Computed values

rhombohedral CdGe$_{4}$Si$_{4}$S(0001) (R3m, #160)
functional: DFT (r2SCAN)
γ$_{surf}$: 0.8 J/m²